Computed values

Formula & Method & Superconducting temperature by anisotropic Eliashberg theory in r2SCAN, with any correction for spin-orbit coupling [K] \\
\hline
rhombohedral CaC6 & anisotropic Eliashberg theory in r2SCAN & 15.3 \\